Q: What does DFT-PBEsol give for Zr2AlN3 (space group I4/mmm)?
A: The unit cell volume is 130.7 Å³ and the number of atoms in the cell is 12.

Q: What does DFT-PBEsol give for ReB (rhenium boride) (space group Pnma)?
A: The volume of the conventional unit cell is 80.94 Å³ and the number of atoms in the cell is 8.

Task: estimate the DFT-PBEsol result for SrMgCl$_4$ (strontium magnesium chloride) (space group P4/mmm).
Answer: cell volume V (Z = 1) 146.3 Å³

Q: What does DFT-r2SCAN give for NaReN$_2$ (sodium rhenium nitride) (space group P6$_3$/mmc)?
A: The conventional cell volume (Z = 2) is 83.44 Å³.

Q: What does DFT-r2SCAN give for intermetallic BaTlGa (space group P6$_3$mc)?
A: The unit cell volume (6 atoms) is 186.4 Å³ and the volume per atom is 31.07 Å³.

Task: estimate the DFT-r2SCAN result for lenaite (silver iron sulfide).
Answer: cell volume V 332.3 Å³ and number of formula units Z 4

Q: What does r2SCAN+rVV10 give for LaFeGe (lanthanum iron germanide) (space group I4$_1$md) (remark: not the ground state)?
A: The conventional cell volume (Z = 4) is 269.8 Å³.

Q: What does rev-vdW-DF2 give for MoS$_7$F$_{48}$ (space group Im$\bar{3}$m)?
A: The unit cell volume (112 atoms) is 1683 Å³.